Calculated properties

Within r²SCAN+rVV10, Ca2O8Pd3 [C2/m, No. 12] is found to have a unit cell volume of 327.6 Å³ and a number of atoms in the cell of 26. Within HSEsol, Bi12InO48Sc11 [C2, No. 5] is found to have a unit cell volume (Z = 2) of 1763 Å³. Within DFT (LDA), α-tin is found to have a unit cell volume of 274.4 Å³, a number of atoms in the cell of 8 and a volume per atom of 34.30 Å³. Within DFT-PBEsol, InKP2S7 [C2, No. 5] is found to have a unit cell volume (22 atoms) of 544.6 Å³. gamma-magnesium orthosilicate was studied in AM05, where its unit cell volume (56 atoms) equals 532.2 Å³. Within PET-OMat-S (machine-learned potential), C6Hf5Sc [C2/m, No. 12] is found to have a unit cell volume (Z = 2) of 301.2 Å³. Within DFT-r2SCAN, HfTiO [P2/m] is found to have a unit cell volume (Z = 2) of 82.37 Å³. Zr2PdSi2 [Immm] was studied in DFT-r2SCAN, where its unit cell volume (Z = 2) equals 169.9 Å³. Ta4CN3 [P-6m2] was studied in DFT-r2SCAN, where its unit cell volume equals 87.44 Å³ and its number of formula units Z equals 1. Ti8Hg [I4/mmm] was studied in DFT-HSE06, where its unit cell volume equals 314.9 Å³ and its number of formula units Z equals 2. B2BaH11N [Pnma, No. 62] was studied in DFT-r2SCAN, where its unit cell volume equals 585.0 Å³ and its number of atoms in the cell equals 60. CaMgFe6O10 [Amm2] was studied in DFT-PBEsol (remark: doubtful), where its unit cell volume equals 345.6 Å³ and its number of formula units Z equals 2. Within DFT-HSE06, Ba16O40OsTiW6 [P1, No. 1] is found to have a unit cell volume (Z = 1) of 988.8 Å³ and a volume per atom of 15.45 Å³. IrMo4Ti5 [P4/mmm, No. 123] was studied in DFT-HSE06, where its unit cell volume (10 atoms) equals 153.2 Å³ and its volume per atom equals 15.32 Å³. Within DFT-r2SCAN, Co2Nb2Sn [P4/mbm, No. 127] is found to have a unit cell volume of 154.3 Å³ and a number of atoms in the cell of 10. AuBr2Cs3 [I4/mmm, No. 139] was studied in DFT-r2SCAN, where its unit cell volume (12 atoms) equals 584.4 Å³. InPS4 [I-4, No. 82] was studied in DFT-r2SCAN, where its unit cell volume equals 299.5 Å³, its number of formula units Z equals 2 and its volume per atom equals 24.96 Å³. Within r²SCAN+U+rVV10, Cl2FFe [Cc, No. 9] is found to have a unit cell volume of 292.2 Å³ and a number of formula units Z of 4. Within DFT-r2SCAN, C2Zr7 [R3m, No. 160] is found to have a unit cell volume (hexagonal axes, Z = 24) of 4225 Å³ and a volume per atom of 19.56 Å³. Within DFT-PBEsol, Ag2BaSe2 [I41/amd, No. 141] is found to have a unit cell volume (Z = 4) of 565.0 Å³. Within DFT-r2SCAN, Cd2HgS3 [P3m1, No. 156] is found to have a unit cell volume (6 atoms) of 154.1 Å³. Within PET-OMAD-S (machine-learned potential), Mg2SSe [R3m] is found to have a unit cell volume (hexagonal axes) of 291.4 Å³ and a number of formula units Z of 3. Pb4SSeTe2 [C2/m, No. 12] was studied in PET-OMat-S (machine-learned potential), where its unit cell volume equals 509.7 Å³, its number of formula units Z equals 2 and its volume per atom equals 31.85 Å³. MoPtSi [Pnma, No. 62] was studied in DFT-r2SCAN, where its unit cell volume equals 173.2 Å³ and its number of formula units Z equals 4.